First-principles data

TlF-I (space group P4/nmm); r2SCAN; volume of the unit cell 86.28 Å³; number of atoms in the cell 4
Ag2Cu3In (space group P-62m); PET-MAD-S 1.6 (machine-learned potential); volume of the unit cell 91.09 Å³; number of formula units Z 1
Y3ZnS (space group Pnma); r²SCAN+rVV10; volume of the unit cell (Z = 4) 495.8 Å³; volume per atom 24.79 Å³
Ti2Ge (space group P-62m); vdW-DF2; volume of the unit cell (Z = 3) 155.9 Å³; volume per atom 17.32 Å³
ZrIn2Ga (space group I4/mmm); r2SCAN; volume of the unit cell (8 atoms) 165.0 Å³
TiMo (space group Pm-3m); PBE; volume of the unit cell 31.69 Å³; number of formula units Z 1
Ca9Ag5Si4 (space group P4/mmm); r2SCAN; volume of the unit cell (Z = 1) 512.8 Å³
Sc2Pt2In (space group P4/mbm); PBEsol; volume of the unit cell (10 atoms) 185.9 Å³
FePt2 (space group I4/mmm); r2SCAN; volume of the unit cell (Z = 2) 86.22 Å³
HfNb2Cu (space group P4/mmm); MS-PBEl; volume of the unit cell (Z = 1) 69.01 Å³
CaAuP (space group Cmcm); LDA; volume of the unit cell 236.1 Å³; number of formula units Z 4
Rh5Ir (space group Amm2); r2SCAN; volume of the unit cell (12 atoms) 166.1 Å³
Ni2NbSn (space group Fm-3m); r2SCAN; volume of the unit cell (Z = 4) 232.6 Å³
AgAu2V3O12 (space group C2/c); r2SCAN; volume of the unit cell (Z = 4) 1107 Å³; volume per atom 15.38 Å³
PbCuO2 (space group Cmmm); N12; volume of the unit cell 219.5 Å³; number of formula units Z 4
ZnPtAs2 (space group R3m); PET-MAD-S 1.6 (machine-learned potential); volume of the unit cell (hexagonal axes, 12 atoms) 262.2 Å³; volume per atom 21.85 Å³
ordered MnAl0.5In0.5 (space group P4/mmm); PBEsol; volume of the unit cell (4 atoms) 58.27 Å³
RbClF (space group I4/mmm); PBEsol; volume of the unit cell (12 atoms) 291.4 Å³
TiBi2AlO6 (space group R-3); PBEsol; volume of the unit cell (hexagonal axes) 343.0 Å³; number of atoms in the cell 30
Cs2Mg3SiAs4 (space group C222); PET-OMat-S (machine-learned potential); volume of the unit cell 586.4 Å³; number of atoms in the cell 20
In5SiS4 (space group I4/m); PBEsol; volume of the unit cell (20 atoms) 428.9 Å³
Ir3PtB (space group P3m1); r2SCAN; volume of the unit cell 65.20 Å³; number of formula units Z 1; volume per atom 13.04 Å³
Ga2Al2NP3 (space group Pm); GFN1-xTB (tight binding); volume of the unit cell 309.2 Å³; number of atoms in the cell 16; volume per atom 19.32 Å³
Li4Ni3Sn3Nb2O16 (space group Cm); r²SCAN+U; volume of the unit cell (Z = 2) 618.2 Å³
Ag3In4 (space group P6/mmm); r2SCAN; volume of the unit cell 152.1 Å³; number of formula units Z 1
Sr4S3O (space group Pm-3m); PBE; volume of the unit cell (8 atoms) 206.0 Å³
Zr4SnTa2O14 (space group C2/c); r2SCAN; volume of the unit cell (Z = 4) 1035 Å³; volume per atom 12.32 Å³
RbCdCl3 (space group P6_3/mmc); PBEsol; volume of the unit cell (10 atoms) 283.5 Å³
Pd2Ga (space group Pnma); PBE; volume of the unit cell 180.5 Å³; number of formula units Z 4; volume per atom 15.04 Å³
MgZn2Si2GeP6 (space group Cm); PBEsol; volume of the unit cell (24 atoms) 479.3 Å³; volume per atom 19.97 Å³
NbTaAl (space group P6_3/mmc); PBEsol; volume of the unit cell 100.6 Å³; number of atoms in the cell 6; volume per atom 16.77 Å³
Mg2SCl2 (space group R-3m); LDA; volume of the unit cell (hexagonal axes) 287.9 Å³; number of formula units Z 3